DFT results

An aluminum vacancy in Mg3Al2Si3O12 garnet was studied in hybrid DFT (HSE06), where its (1-/3-) thermodynamic transition level above the valence band edge equals 1.97 eV and its (1-/3-) thermodynamic transition level below the conduction band edge equals 5.08 eV.
Within r2SCAN+rVV10, C18H28N2Si2 (P-1) is found to have a N 2p orbital occupancy per atom of 3.5, a nitrogen 2p band centre (filled states only, valence band top at zero) of -3.24 eV, a H 1s orbital occupancy per atom of 0.6, a hydrogen 1s band centre (filled states only, valence band top at zero) of -4.93 eV, a Si 3p orbital occupancy per atom of 1.5 and a silicon 3p band centre (filled states only, valence band top at zero) of -3.02 eV.
hexagonal KMo3Se3 (P63/m, #176) was studied in DFT (r2SCAN), where its magnetic moment per atom equals 0.0 μB per atom.
Within DFT (r2SCAN), Sr12Ga6Al (Im-3) is found to have an average atomic basin volume of strontium from Bader analysis of 26.8 Å³, an average atomic basin volume of gallium from Bader analysis of 44.8 Å³ and an average atomic basin volume of aluminum from Bader analysis of 78.5 Å³.
Within DFT (r2SCAN), orthorhombic Ba2PdGa3 (Pmm2, #25) is found to have an orbital-resolved DOS at EF for Ba 5d (eV⁻¹ per Ba atom) of 0.28, an orbital-resolved DOS at EF for Pd 4d (eV⁻¹ per Pd atom) of 0.14, an orbital-resolved DOS at EF for Ga 4s (eV⁻¹ per Ga atom) of 0.032 and an orbital-resolved DOS at EF for Ga 4p (eV⁻¹ per Ga atom) of 0.36.
CdTiTa (P4/nmm) was studied in hybrid DFT (HSE06), where its mean density of states in a window of roughly ±0.2 eV centred on EF equals 0.483 states/eV per atom.
Within r2SCAN+rVV10 with HSE06 band edges, Nd on Mo's site in MoS2 (P63/mmc) (remark: further charges may be stable; The perfect crystal gains by a distortion that a defect or a carrier set off in another calculation, so it is probably unstable at 0 K, and these numbers are for the undistorted form) is found to have a ZPL of the conduction-band-to-defect transition (initial charge state 0) of 1.25 eV, a dFC (electron capture, initial charge state 0) of 0.04 eV, an emission peak energy for radiative electron capture in charge state 0 of 1.21 eV and a PL FWHM (300 K, electron capture, initial charge 0) of 0.11 eV.
Within DFT (r2SCAN), monoclinic Ca2ScSbO6 (C2/m, #12) is found to have a slope of Eg versus pressure of 42.1 meV/GPa, a theoretical dE_g/d ln V of -6.89 eV, a theoretical change in the smallest direct energy gap per unit volumetric strain of -6.89 eV and a K of 164 GPa.
Within WC, tetragonal InGa2AsBi2 (I-4m2, #119) (using the InGa2AsSb2 cell parameters) is found to have a mean density of states in a window of roughly ±0.2 eV centred on EF of 0.093 states/eV per atom.
The XPS O 1s signal of tetragonal CaV4O9 (P4/n, #85) was studied in r2SCAN+U, where its EB referred to the valence-band maximum (VBM) equals 529.69 eV.
tetragonal YAg6Al2 (P4/mmm, #123) was studied in DFT (r2SCAN), where its theoretical bandgap energy equals 0.0 eV.
orthorhombic Ba4Au3Ga (Pmm2, #25) was studied in r2SCAN+rVV10, where its bulk modulus B equals 33 GPa.
a (10-12)-oriented hexagonal Y10NiAl3 surface (P63/mmc, #194) was studied in DFT (r2SCAN), where its workfunction equals 3.4 eV.
the ZnSnP2(110)/CuBr(110) heterojunction was studied in hybrid DFT (HSE06) (remark: not checked against measurements), where its valence-band edge of ZnSnP2 above that of CuBr equals 0.07 eV and its conduction-band edge of ZnSnP2 above that of CuBr equals -0.38 eV.
monoclinic Mn2TeS6 (C2/m, #12) (absolute temperature 300 K) was studied in r2SCAN+rVV10, where its 50% thermal conductivity accumulation frequency at 100 nm grain size equals 77 cm-1 and its 90% thermal conductivity accumulation frequency at 100 nm grain size equals 164 cm-1.
tetragonal KCo2Se2 (I4/mmm, #139) was studied in DFT (r2SCAN), where its percent a-axis strain at 1% volumetric strain equals 0.26 and its percentage lattice strain Δc/c at 1% volume dilatation equals 0.49.